Al5PdRu4 (P4/mmm) by r2SCAN → plasma frequency ωp 5.90 eV, Fermi velocity vF (rms) 5.30 ×10⁵ m/s, ρ0λ product 9.09 ×10⁻¹⁶ Ω m², minimum plasma frequency 4.42 eV, Drude plasma energy (maximum over directions) 6.51 eV, ρ0λ along the best axis 7.16 ×10⁻¹⁶ Ω m²
Zr3TaZn8 (R3m) by r2SCAN → plasma frequency ωp 3.06 eV, Fermi velocity vF (rms) 3.87 ×10⁵ m/s, ρ0λ product 21.4 ×10⁻¹⁶ Ω m², minimum plasma frequency 2.14 eV, Drude plasma energy (maximum over directions) 3.43 eV, ρ0λ along the best axis 17.1 ×10⁻¹⁶ Ω m²
Si2Te3 (P-31m) by r2SCAN+rVV10 → plasma frequency ωp 2.54 eV, Fermi velocity vF (rms) 3.95 ×10⁵ m/s, ρ0λ product 36.9 ×10⁻¹⁶ Ω m², minimum plasma frequency 1.86 eV, Drude plasma energy (maximum over directions) 2.82 eV, ρ0λ along the best axis 32.6 ×10⁻¹⁶ Ω m²
Pd2RhSc5 (Pbam) by r2SCAN → plasma frequency ωp 2.15 eV, Fermi velocity vF (rms) 2.35 ×10⁵ m/s, ρ0λ product 27.2 ×10⁻¹⁶ Ω m², minimum plasma frequency 1.76 eV, Drude plasma energy (maximum over directions) 2.68 eV, ρ0λ along the best axis 19.7 ×10⁻¹⁶ Ω m²